DFT results

With HSE06, we obtain for an In<sub>Ga</sub>-V<sub>Ga</sub> pair in beta-Ga<sub>2</sub>O<sub>3</sub> (C2/m) (remark: In_Ga–v_Ga(-3) may not be converged; In_Ga–v_Ga can rearrange into a lower defect) a net spin moment at charge -3 of 0 Bohr magnetons.